Computed values

compound & space group & method & conduction-band effective mass [mₑ] \\
\hline
Li2BaSnTe4 & I-42m & r2SCAN+rVV10 & 0.34 \\